We ran DFT (r2SCAN) on Zr5Si2P2 [Cmce] and found that its elastic constant C44 is 75.5 GPa, its elastic constant C55 is 89.8 GPa and its elastic constant C66 is 7.7 GPa.

We ran DFT (r2SCAN) on CuRuP [#31] and found that its elastic constant C44 is 53.6 GPa, its elastic constant C55 is 106 GPa and its elastic constant C66 is 41.9 GPa.

When ordered YAs0.75P0.25 [#65] is calculated with DFT (r2SCAN), the elastic constant C11 is 158 GPa, the elastic constant C12 is 28.3 GPa, the elastic constant C13 is 63.9 GPa, the elastic constant C22 is 194 GPa, the elastic constant C23 is 28.5 GPa and the elastic constant C33 is 157 GPa.

We ran DFT (r2SCAN) on Ca8Mg2Cu [C2/m] and found that its elastic constant C46 is 2.7 GPa.